First-principles data

Q: What does r2SCAN+rVV10 give for ISr in No. 72?
A: The cell volume V (Z = 8) is 661.3 Å³.

Q: What does DFT-r2SCAN give for Mg2Pd5Tl in No. 55?
A: The cell volume V (16 atoms) is 257.4 Å³.

Q: What does SOGGA give for Nb2VNi in Ama2?
A: The cell volume V is 234.0 Å³ and the number of formula units Z is 4.

Q: What does mBEEF give for ScLaPt2Al2 in P-3m1?
A: The cell volume V (6 atoms) is 119.8 Å³ and the volume per atom is 19.96 Å³.

Task: estimate the vdW-DF3-opt2 result for ordered Sr3Al0.5In0.5O in No. 225.
Answer: cell volume V (40 atoms) 1091 Å³

Q: What does DFT-HSE06 give for Sr2MnAlO5 in Ima2?
A: The cell volume V (36 atoms) is 468.4 Å³.

Q: What does DFT-r2SCAN give for AsSSc2 in No. 141?
A: The cell volume V (Z = 4) is 306.2 Å³.

Task: estimate the DFT-r2SCAN result for SrBi(BF4)F6 in P21/c.
Answer: cell volume V 778.4 Å³ and number of formula units Z 4

Task: estimate the r2SCAN+rVV10 result for CsNiS3U in No. 63.
Answer: cell volume V 601.9 Å³ and number of formula units Z 4

Task: estimate the PET-OMat-S (machine-learned potential) result for BAlAsSb in Cm.
Answer: cell volume V 340.9 Å³, number of formula units Z 4 and volume per atom 21.31 Å³

Task: estimate the DFT-r2SCAN result for Co2VZr in No. 62.
Answer: cell volume V 222.7 Å³ and number of atoms in the cell 16

Task: estimate the DFT-r2SCAN result for Cd4O9P2 in No. 14.
Answer: cell volume V 800.4 Å³ and number of atoms in the cell 60